DFT results

* magnesium zinc oxide (Mg2ZnO3) in Cc: r2SCAN energy above the convex hull 94 meV/atom, energy of cohesion 4.67 eV per atom, ρ 3.79 g/cc
* cesium vanadium selenide (CsV3Se3) in P21/m: r²SCAN+rVV10 ΔE_f -1.03 eV per atom
* Mg-Zr-In-Al compound MgZrInAl in Pmmm: r2SCAN ε″ (interband, 3 eV) 15, ε″ (interband, 5 eV) 13
* Hf-Rh-Pd-Al compound Hf3Rh2PdAl3 in P-62m: r2SCAN compression modulus 162 GPa